Calculated properties

With PBE, we obtain for PbAg (Pm-3m) a unit cell volume (Z = 1) of 48.91 Å³.
With r2SCAN, we obtain for PdAs2O6 (palladium metaarsenate) (P-31m) a unit cell volume of 95.13 Å³ and a number of formula units Z of 1.
Calculations on Na3SbTe4 (Cmmm) with r2SCAN yield a unit cell volume (16 atoms) of 491.8 Å³ and a volume per atom of 30.74 Å³.
With PBE, we obtain for CdAs (P63mc) a unit cell volume of 109.4 Å³ and a number of formula units Z of 2.
Calculations on PbCaTe2 (P4/mmm) with TPSS yield a unit cell volume of 135.9 Å³ and a number of atoms in the cell of 4.
With rev-vdW-DF2, we obtain for AlNb4C3 MAX phase a unit cell volume (16 atoms) of 206.7 Å³.
With PBE, we obtain for cubic lead zirconate a unit cell volume of 73.99 Å³ and a number of atoms in the cell of 5.
With TPSS, we obtain for Al2InP3 (I-4m2) a unit cell volume of 268.4 Å³ and a number of atoms in the cell of 12.
Calculations on ordered Hf0.25Ti0.75O2 (Cm) with PET-OMAD-S (machine-learned potential) (remark: doubtful) yield a unit cell volume of 298.6 Å³ and a number of atoms in the cell of 24.
With r2SCAN+rVV10, we obtain for Os2AgO2Br6 (Cm) a unit cell volume of 500.9 Å³ and a number of atoms in the cell of 22.
Calculations on Al4GeO4 (Cmc21) with r2SCAN yield a unit cell volume (36 atoms) of 557.8 Å³.
Calculations on Al3CuTi2 (P63/mmc) with r2SCAN yield a unit cell volume of 181.1 Å³ and a number of formula units Z of 2.